Compound & Space group & Functional & Absorption cross section per unit volume of a small sphere in water from 400 to 700 nm [μm²/μm³] & Absorption cross section per unit volume of a small sphere in water from 700 to 1350 nm [μm²/μm³] \\
\hline
rhombohedral Fe3Pt & No. 166 & DFT (r2SCAN) & 16 & 5.1 \\
orthorhombic YSc2RhPd2Sn3 & No. 38 & DFT (r2SCAN) & 12 & 3.6 \\